Computed values

Calculations on Hf2Rh3In in P-3m1 with DFT (r2SCAN) yield an E_above_hull of 31 meV atom⁻¹, an E<sub>coh</sub> of 6.11 eV/atom, a density of states at the Fermi energy of 0.75 per eV per atom, a bare Sommerfeld coefficient of 10.68 mJ/(mol K²), a D<sub>calc</sub> of 12.75 g/cm3 and a formation energy E<sub>f</sub> calculated with spin–orbit coupling (SOC) of -0.870 eV/atom. Calculations on SrPt5Al2 in Immm with DFT (r2SCAN) yield an E_above_hull of 59 meV atom⁻¹, an E<sub>coh</sub> of 5.59 eV/atom, a density of states at the Fermi energy of 0.29 per eV per atom, a bare Sommerfeld coefficient of 5.44 mJ/(mol K²), a D<sub>calc</sub> of 13.14 g/cm3 and a formation energy E<sub>f</sub> calculated with spin–orbit coupling (SOC) of -0.875 eV/atom. Calculations on ZrFe<sub>6</sub>Sn<sub>6</sub> in P6/mmm, No. 191 with DFT (r2SCAN) yield an E_above_hull of 59 meV atom⁻¹, an E<sub>coh</sub> of 4.14 eV/atom, a density of states at the Fermi energy of 0.23 per eV per atom, a bare Sommerfeld coefficient of 7.0 mJ/(mol K²), a D<sub>calc</sub> of 8.50 g/cm3 and a formation energy E<sub>f</sub> calculated with spin–orbit coupling (SOC) of -0.040 eV/atom. Calculations on B<sub>10</sub>Fe<sub>64</sub>Ni<sub>18</sub>Ta<sub>8</sub> glass with DFT (r2SCAN) (remark: a learned potential made the glass) yield a vibrational entropy S<sub>vib</sub> at 300 K of 3.43 k_B per atom and a zero-point energy of 41.1 meV atom⁻¹. Calculations on Ba<sub>4</sub>Au<sub>3</sub>Bi in I4/mmm, No. 139 with DFT (r2SCAN) yield an E_above_hull of 67 meV atom⁻¹, an E<sub>coh</sub> of 3.45 eV/atom, a density of states at the Fermi energy of 0.67 per eV per atom, a bare Sommerfeld coefficient of 12.56 mJ/(mol K²), a D<sub>calc</sub> of 8.17 g/cm3 and a formation energy E<sub>f</sub> calculated with spin–orbit coupling (SOC) of -0.841 eV/atom. Calculations on LaTiPt<sub>2</sub>Ge<sub>2</sub> in P-3m1, No. 164 (constrained to the LaScPt<sub>2</sub>Ge<sub>2</sub> lattice) with PBEsol+DMFT yield a Sommerfeld constant of 9.570 mJ/(mol K²). Calculations on Hf<sub>4</sub>Ti<sub>2</sub>Ga<sub>3</sub>C<sub>3</sub> in C2/c, No. 15 with DFT (r2SCAN) yield an E_above_hull of 20 meV atom⁻¹, an E<sub>coh</sub> of 6.36 eV/atom, a density of states at the Fermi energy of 0.31 per eV per atom, a bare Sommerfeld coefficient of 8.8 mJ/(mol K²), a D<sub>calc</sub> of 9.56 g/cm3 and a formation energy E<sub>f</sub> calculated with spin–orbit coupling (SOC) of -0.844 eV/atom. With r2SCAN+U, we obtain for Li<sub>2</sub>CoCl<sub>4</sub> in P2/m, No. 10 a constant-volume heat capacity at 50 K of 37.8 J/(mol K), a constant-volume heat capacity at 100 K of 100.8 J/(mol K), a constant-volume heat capacity at 200 K of 149.1 J/(mol K), a constant-volume heat capacity at 298 K of 162.4 J/(mol K), a constant-volume heat capacity at 600 K of 171.5 J/(mol K) and a constant-volume heat capacity at 1000 K of 173.6 J/(mol K). Calculations on BaSrPtAg in Amm2, No. 38 with DFT (r2SCAN) yield an E_above_hull of 42 meV atom⁻¹, an E<sub>coh</sub> of 3.67 eV/atom, a density of states at the Fermi energy of 0.44 per eV per atom, a bare Sommerfeld coefficient of 4.16 mJ/(mol K²), a D<sub>calc</sub> of 7.20 g/cm3 and a formation energy E<sub>f</sub> calculated with spin–orbit coupling (SOC) of -0.537 eV/atom. With DFT (r2SCAN), we obtain for BaAg<sub>2</sub>S<sub>2</sub> in P-3m1, No. 164 a lowest ω<sub>opt</sub>(Γ) (< 0 if imaginary) of 51.77 1/cm, a mean linear thermal expansivity at 300 K of 22.15 ppm/K, an in-plane (⊥ c) coefficient of linear thermal expansion at 300 K of 24.93 ppm/K, a linear thermal expansion coefficient parallel to the c axis at 300 K of 16.59 ppm/K, an average Grüneisen parameter at 300 K of 2.243 and a C<sub>p</sub>(300 K) of 125.25 J/(mol K). Calculations on La<sub>8</sub>RuAu<sub>2</sub>C in P-1, No. 2 with DFT (r2SCAN) yield an E_above_hull of 73 meV atom⁻¹, an E<sub>coh</sub> of 4.75 eV/atom, a density of states at the Fermi energy of 0.80 per eV per atom, a bare Sommerfeld coefficient of 22.7 mJ/(mol K²), a D<sub>calc</sub> of 7.39 g/cm3 and a formation energy E<sub>f</sub> calculated with spin–orbit coupling (SOC) of -0.399 eV/atom. Calculations on Mo2WAl in P4/mmm with PET-OMAD-S (machine-learned potential) yield a lowest ω<sub>opt</sub>(Γ) (< 0 if imaginary) of 145.9 1/cm, a mean linear thermal expansivity at 300 K of 6.884 ppm/K, an average Grüneisen parameter at 300 K of 1.790, a C<sub>p</sub>(300 K) of 93.08 J/(mol K) and a S(298.15 K) of 121.68 J/(mol K). Calculations on Mg3(BO3)2 in Pnnm with DFT (r2SCAN) yield a constant-volume heat capacity at 50 K of 8 J/(mol K), a constant-volume heat capacity at 100 K of 46 J/(mol K), a constant-volume heat capacity at 200 K of 124 J/(mol K), a constant-volume heat capacity at 298 K of 170 J/(mol K), a constant-volume heat capacity at 600 K of 233 J/(mol K) and a constant-volume heat capacity at 1000 K of 257 J/(mol K). With PBEsol+DMFT, we obtain for V<sub>2</sub>Al in Fmmm, No. 69 a Sommerfeld constant of 7.182 mJ/(mol K²). With DFT (r2SCAN), we obtain for CaMgSn in P4/nmm a lowest ω<sub>opt</sub>(Γ) (< 0 if imaginary) of 78.77 1/cm, a mean linear thermal expansivity at 300 K of 15.88 ppm/K, an in-plane (⊥ c) coefficient of linear thermal expansion at 300 K of 16.93 ppm/K, a linear thermal expansion coefficient parallel to the c axis at 300 K of 13.79 ppm/K, an average Grüneisen parameter at 300 K of 1.434 and a C<sub>p</sub>(300 K) of 72.87 J/(mol K). Calculations on Ti4Ge3Si in P21/m with DFT (r2SCAN) yield a constant-volume heat capacity at 50 K of 26.4 J/(mol K), a constant-volume heat capacity at 100 K of 91.2 J/(mol K), a constant-volume heat capacity at 200 K of 157.6 J/(mol K), a constant-volume heat capacity at 298 K of 178.4 J/(mol K), a constant-volume heat capacity at 600 K of 193.6 J/(mol K) and a constant-volume heat capacity at 1000 K of 197.6 J/(mol K). With r2SCAN+rVV10, we obtain for Ca<sub>2</sub>AuBi in P4/mmm, No. 123 an E_above_hull of 123 meV atom⁻¹, an E<sub>coh</sub> of 3.54 eV/atom, a density of states at the Fermi energy of 0.37 per eV per atom, a bare Sommerfeld coefficient of 3.48 mJ/(mol K²), a D<sub>calc</sub> of 7.65 g/cm3 and a formation energy E<sub>f</sub> calculated with spin–orbit coupling (SOC) of -0.839 eV/atom. With PBEsol+DMFT, we obtain for Pt<sub>2</sub>Ni<sub>2</sub>CuRu<sub>3</sub> in Fmmm, No. 69 (ε<sub>biax</sub> = +1% in the (001) plane) a Sommerfeld constant of 44.792 mJ/(mol K²). With DFT (r2SCAN), we obtain for CaInSn<sub>4</sub> in Cmmm, No. 65 an E_above_hull of 172 meV atom⁻¹, an E<sub>coh</sub> of 3.03 eV/atom, a density of states at the Fermi energy of 0.49 per eV per atom, a bare Sommerfeld coefficient of 6.84 mJ/(mol K²), a D<sub>calc</sub> of 6.38 g/cm3 and a formation energy E<sub>f</sub> calculated with spin–orbit coupling (SOC) of -0.112 eV/atom. Calculations on SiO<sub>2</sub>-MgO glass (40 mol% MgO, balance SiO<sub>2</sub>) with r2SCAN+rVV10 (remark: a learned potential made the glass) yield a vibrational entropy S<sub>vib</sub> at 300 K of 1.78 k_B per atom and a zero-point energy of 94.3 meV atom⁻¹. Calculations on ordered Hf<sub>0.75</sub>Zr<sub>0.25</sub>N in P6<sub>3</sub>/mmc, No. 194 with DFT (r2SCAN) yield an E_above_hull of 30 meV atom⁻¹, an E<sub>coh</sub> of 7.41 eV/atom, a density of states at the Fermi energy of 0.21 per eV per atom, a bare Sommerfeld coefficient of 0.98 mJ/(mol K²), a D<sub>calc</sub> of 12.08 g/cm3 and a formation energy E<sub>f</sub> calculated with spin–orbit coupling (SOC) of -1.910 eV/atom. With r2SCAN+U, we obtain for BiFe2ScO6 in R3 a constant-volume heat capacity at 50 K of 28 J/(mol K), a constant-volume heat capacity at 100 K of 80 J/(mol K), a constant-volume heat capacity at 200 K of 161 J/(mol K), a constant-volume heat capacity at 298 K of 200 J/(mol K), a constant-volume heat capacity at 600 K of 235 J/(mol K) and a constant-volume heat capacity at 1000 K of 244 J/(mol K). Calculations on La<sub>5</sub>ZnSn<sub>3</sub> in P6<sub>3</sub>/mcm, No. 193 with DFT (r2SCAN) yield an E_above_hull of 38 meV atom⁻¹, an E<sub>coh</sub> of 4.19 eV/atom, a density of states at the Fermi energy of 0.73 per eV per atom, a bare Sommerfeld coefficient of 15.57 mJ/(mol K²), a D<sub>calc</sub> of 6.52 g/cm3 and a formation energy E<sub>f</sub> calculated with spin–orbit coupling (SOC) of -0.764 eV/atom. With DFT (r2SCAN), we obtain for Ru<sub>6</sub>CuP<sub>4</sub> in P-6m2, No. 187 an E_above_hull of 80 meV atom⁻¹, an E<sub>coh</sub> of 5.45 eV/atom, a density of states at the Fermi energy of 0.37 per eV per atom, a bare Sommerfeld coefficient of 9.7 mJ/(mol K²) and a D<sub>calc</sub> of 9.00 g/cm3. Calculations on BaAg<sub>2</sub>GeS<sub>4</sub> in I222, No. 23 with DFT (r2SCAN) yield a vibrational entropy S<sub>vib</sub> at T = 50 K of 56.0 J/(mol K), a vibrational entropy S<sub>vib</sub> at T = 100 K of 127.2 J/(mol K), a vibrational entropy S<sub>vib</sub> at T = 200 K of 231.2 J/(mol K), a vibrational entropy S<sub>vib</sub> at T = 298 K of 302.4 J/(mol K), a vibrational entropy S<sub>vib</sub> at T = 600 K of 436.0 J/(mol K) and a vibrational entropy S<sub>vib</sub> at T = 1000 K of 536.8 J/(mol K). Calculations on VNi<sub>4</sub>Ga in C2/m, No. 12 with DFT (r2SCAN) yield an E_above_hull of 47 meV atom⁻¹, an E<sub>coh</sub> of 4.60 eV/atom, a density of states at the Fermi energy of 0.63 per eV per atom, a bare Sommerfeld coefficient of 8.88 mJ/(mol K²) and a D<sub>calc</sub> of 8.72 g/cm3. Calculations on BiScO3 in R3c with DFT (PBEsol) yield a mean linear thermal expansivity at 300 K of 6.865 ppm/K, an average Grüneisen parameter at 300 K of 0.856, a C<sub>p</sub>(300 K) of 103.80 J/(mol K) and a S(298.15 K) of 117.85 J/(mol K). Calculations on CuZnGa in Pnma with DFT (r2SCAN) yield an E_above_hull of 42 meV atom⁻¹, an E<sub>coh</sub> of 2.80 eV/atom, a density of states at the Fermi energy of 0.27 per eV per atom, a bare Sommerfeld coefficient of 1.95 mJ/(mol K²) and a D<sub>calc</sub> of 7.36 g/cm3. Calculations on In<sub>2</sub>SnO<sub>4</sub> in P2<sub>1</sub>/c, No. 14 with PET-MAD, harmonic, on a structure that the potential relaxed and DFT didn't yield an upper edge divided by lower edge of the lowest-frequency gap in the phonon spectrum computed with a machine-learning force field (1 without a gap) of 1, a zero-point vibrational energy (ZPVE) from a machine-learning interatomic potential of 56.8 meV atom⁻¹ and a vibrational entropy at 298 K from a machine-learning potential of 164.5 J/(mol K). Calculations on Ca<sub>3</sub>Cu<sub>2</sub>Zn<sub>2</sub>As<sub>4</sub> in P-3m1, No. 164 with DFT (r2SCAN) yield a constant-volume heat capacity at 50 K of 84 J/(mol K), a constant-volume heat capacity at 100 K of 185 J/(mol K), a constant-volume heat capacity at 200 K of 246 J/(mol K), a constant-volume heat capacity at 298 K of 261 J/(mol K), a constant-volume heat capacity at 600 K of 271 J/(mol K) and a constant-volume heat capacity at 1000 K of 273 J/(mol K). Calculations on Sr<sub>4</sub>Zr<sub>4</sub>O<sub>11</sub> in Pm, No. 6 with DFT (r2SCAN) yield a vibrational entropy S<sub>vib</sub> at T = 50 K of 34 J/(mol K), a vibrational entropy S<sub>vib</sub> at T = 100 K of 129 J/(mol K), a vibrational entropy S<sub>vib</sub> at T = 200 K of 315 J/(mol K), a vibrational entropy S<sub>vib</sub> at T = 298 K of 462 J/(mol K), a vibrational entropy S<sub>vib</sub> at T = 600 K of 760 J/(mol K) and a vibrational entropy S<sub>vib</sub> at T = 1000 K of 996 J/(mol K). Calculations on Ag<sub>4</sub>Zn<sub>7</sub>Al in Cm, No. 8 with DFT (r2SCAN) yield an E_above_hull of 51 meV atom⁻¹, an E<sub>coh</sub> of 2.11 eV/atom, a density of states at the Fermi energy of 0.23 per eV per atom, a bare Sommerfeld coefficient of 6.6 mJ/(mol K²) and a D<sub>calc</sub> of 8.13 g/cm3.